With r²SCAN, we obtain for Ca2NiPtP2 (Pmc21, No. 26) an energy above hull of 7 meV/atom, a cohesive energy of 4.70 eV/atom, a states at Fermi level of 0.10 per eV per atom, an unenhanced Sommerfeld coefficient of 1.44 mJ/(mol K²), a density of 5.87 g/cm³ and a formation energy with spin-orbit coupling of -1.145 eV/atom.
With r²SCAN, we obtain for Ni14RuIr (Amm2, No. 38) an energy above hull of 58 meV/atom, a cohesive energy of 4.86 eV/atom, a states at Fermi level of 1.16 per eV per atom, an unenhanced Sommerfeld coefficient of 43.7 mJ/(mol K²), a density of 10.43 g/cm³ and a formation energy with spin-orbit coupling of 0.049 eV/atom.
Calculations on MgFeSiO4 (Pnma, No. 62) with r2SCAN+U yield an isochoric heat capacity (50 K) of 10.5 J/(mol K), an isochoric heat capacity (100 K) of 42.0 J/(mol K), an isochoric heat capacity (200 K) of 93.1 J/(mol K), an isochoric heat capacity (298 K) of 121.8 J/(mol K), an isochoric heat capacity (600 K) of 156.1 J/(mol K) and an isochoric heat capacity (1000 K) of 167.3 J/(mol K).
With r²SCAN, we obtain for MgHfNi4 (F-43m) an energy above hull of 2 meV/atom, a cohesive energy of 4.83 eV/atom, a states at Fermi level of 0.67 per eV per atom, an unenhanced Sommerfeld coefficient of 9.48 mJ/(mol K²), a density of 9.34 g/cm³ and a formation energy with spin-orbit coupling of -0.382 eV/atom.
Calculations on MnCr2VO8 (Cmmm) with r2SCAN+U yield an energy above hull of 46 meV/atom, a states at Fermi level of 0.18 per eV per atom, an unenhanced Sommerfeld coefficient of 5.2 mJ/(mol K²) and a density of 4.90 g/cm³.
With PBEsol+DMFT, we obtain for W4IrRhAl6 (P-3m1) an electronic heat capacity coefficient γ of 15.37 mJ/(mol K²).
With r²SCAN, we obtain for Sr3MgPdO6 (R-3c, No. 167) an isochoric heat capacity (50 K) of 33 J/(mol K), an isochoric heat capacity (100 K) of 99 J/(mol K), an isochoric heat capacity (200 K) of 185 J/(mol K), an isochoric heat capacity (298 K) of 223 J/(mol K), an isochoric heat capacity (600 K) of 260 J/(mol K) and an isochoric heat capacity (1000 K) of 268 J/(mol K).
With PBEsol+DMFT, we obtain for Mo5Ge3 (I4/mcm) (-1.5% uniaxial strain along [001]) an electronic heat capacity coefficient γ of 12.664 mJ/(mol K²).